Q: What does PET-OMat-S (machine-learned potential) give for NaLiSe (F-43m)?
A: The lowest optical-branch frequency at the BZ center (negative for an imaginary mode) is 183.8 1/cm.

Q: What does SevenNet-l3i5 (machine-learned potential) give for Cr₂Sc₂Pb₃As₂O₅ (I4/mmm, tetragonal)?
A: The lowest optical-branch frequency at the BZ center (negative for an imaginary mode) is -89.28 1/cm.

Q: What does vdW-DF2 give for the Ta-Cu-Ga compound TaCu₂Ga₃ (P4/mmm, tetragonal)?
A: The lowest optical-branch frequency at the BZ center (negative for an imaginary mode) is -28.11 1/cm.

Q: What does GFN1-xTB (tight binding) give for Ga₄P₂AsSb (I4̄2m, tetragonal)?
A: The lowest optical-branch frequency at the BZ center (negative for an imaginary mode) is 62.66 1/cm.

Task: estimate the GGA-PBEsol result for the yttrium lutetium aluminum oxide YLuAl₂O₆ (R3̄, rhombohedral) (on the lattice of YScAl2O6).
Answer: lowest optical-branch frequency at the BZ center (negative for an imaginary mode) 97.00 1/cm, mean electronic dielectric constant ε_∞ 3.650, n_∞ (orientational average) 1.911 and birefringence n_∥ − n_⊥ relative to the optic axis -0.023

Task: estimate the HSE06 result for Cd₄Mg₂S₃Se₃ (Cm, monoclinic) (on the lattice of Mg2Pb4S3Se3).
Answer: lowest optical-branch frequency at the BZ center (negative for an imaginary mode) -48.89 1/cm

Task: estimate the r²SCAN result for Mn3FeCo4 (P4/mmm).
Answer: lowest optical-branch frequency at the BZ center (negative for an imaginary mode) 116.3 1/cm

Task: estimate the r2SCAN+D3(BJ) result for Al₃In₂PAs₄ (I4̄m2, tetragonal).
Answer: lowest optical-branch frequency at the BZ center (negative for an imaginary mode) 50.26 1/cm, mean electronic dielectric constant ε_∞ 9.169 and n_∞ (orientational average) 3.028